[r2SCAN+U+rVV10] Cs3RbCo2Cl8 in P-3m1: separation of the two highest valence bands in the VBM spin channel = 0.00 eV
[r2SCAN+rVV10] Cm2SnI2 in P-3m1: separation of the two highest valence bands in the VBM spin channel = 0.00 eV